r2SCAN+rVV10 run on CuAu3(100)/LiF(100) (remark: this method failed a lab check: work of separation) finished: work of separation = 0.491 J/m²
r2SCAN+rVV10 run on HfO2(010) (Pbca)/GeSb2Te4(0001) finished: work of separation = 0.405 J/m², shortest distance across = 2.91 Å, interface dipole = 0.648 eV
r2SCAN+rVV10 run on P-4m2 Ga2AsP(100) [zincblende (110)] on F-43m CuCl(110) finished: work of separation = 1.15 J/m², shortest distance across = 2.16 Å, interface dipole = 0.01 eV
r2SCAN+rVV10 run on ZrRu(111)/hexagonal MoTe2(0001) (remark: this method failed a lab check: work of separation) finished: work of separation = 1.70 J/m²
r2SCAN+rVV10 run on TiAl(101) on Ti2N(111) (anti-rutile structure) finished: work of separation = 3.14 J/m², work of adhesion (at most twice the metal's surface energy) = 3.14 J/m², contact angle = 58 degrees, spacing = 2.25 Å
r2SCAN+rVV10 run on I-42d AgInTe2(001) on Fm-3m CsF(100) finished: work of separation = 0.13 J/m², shortest distance across = 2.67 Å, interface dipole = 0.71 eV
r2SCAN+rVV10 run on CdF2(110)/CuBS2(101) finished: work of separation = 0.724 J/m², shortest distance across = 1.39 Å, interface dipole = -0.785 eV
r2SCAN+rVV10 run on SmSF(001)/Ge(100), lattice match 3 finished: work of separation = 1.00 J/m², shortest distance across = 2.39 Å, interface dipole = -0.0186 eV
r2SCAN+rVV10 run on Pt(100)/CdSiAs2(110) (remark: this method failed a lab check: work of separation) finished: work of separation = 3.46 J/m²
r2SCAN+rVV10 run on CaWO4(001)/BaTe(100) finished: work of separation = 0.665 J/m², shortest distance across = 2.88 Å, interface dipole = 0.202 eV
r2SCAN+rVV10 run on P-3m1 La2O2S(0001) on Ia-3 Y2O3(110) finished: work of separation = 1.22 J/m², shortest distance across = 2.19 Å, interface dipole = 0.60 eV
r2SCAN+rVV10 run on Nb5N6(0001)/GeF2(101) (remark: this method failed a lab check: work of separation) finished: work of separation = 1.75 J/m²
r2SCAN+rVV10 run on PrCd(111)/PtCoO2(0001) finished: work of separation = 4.66 J/m², shortest distance across = 2.72 Å, contact potential = -2.58 eV
r2SCAN+rVV10 run on polar orthorhombic ZrO2(110)/PbS(110) finished: work of separation = 0.878 J/m², shortest distance across = 2.31 Å, interface dipole = -0.472 eV
r2SCAN+rVV10 run on Ni(111)/Rb2P3(111) (remark: this method failed a lab check: work of separation) finished: work of separation = 1.47 J/m²
r2SCAN+rVV10 run on NaRhO2(0001)/Sr3SiO5(110) finished: work of separation = 1.26 J/m², shortest distance across = 2.17 Å, interface dipole = -1.16 eV